Simulation summary

r²SCAN run on Mg4GaB4N (P-3m1) finished: ρ = 3.17 g cm⁻³, energy relative to competing phases = 159 meV atom⁻¹, E_coh = 4.17 eV per atom, electronic density of states at the Fermi level N(EF) = 0.31 per eV per atom
r²SCAN run on rhombohedral Sb2Te3 (R-3m) finished: ρ = 6.08 g cm⁻³, energy relative to competing phases = -36 meV atom⁻¹, E_coh = 2.51 eV per atom [experiment: density = 6.44 g/cm³ (tetradymite), cohesive energy = 2.53 eV per atom (heats of formation)]
r2SCAN+rVV10 run on amorphous Ge36Sb32Te32 (remark: a learned potential made the glass) finished: mass density = 5.685 g cm⁻³, Young's modulus E = 33.382 GPa, average coordination number = 3.113, mean bond length ⟨d⟩ = 2.715 Å, energy of formation ΔEf = 0.094 eV per atom
HSE06+D3 run on TaNb2Se6H3 (Cm) finished: ρ = 7.004 g cm⁻³, mean nearest-neighbour (NN) spacing = 2.286 Å, a = 5.874 Å, length of lattice vector b = 10.17 Å, lattice constant c = 6.975 Å, lattice angle β of the conventional cell = 106.3 degrees